formula & symmetry & method & result \\
\hline
In₂GaP₃ & No. 119 & PBE+D3 & cell volume (12 atoms) 290.1 Å³ \\
ZrNbMoP3 & R3 & PET-MAD-S 1.6 (machine-learned potential) & cell volume (hexagonal axes, Z = 3) 290.2 Å³ \\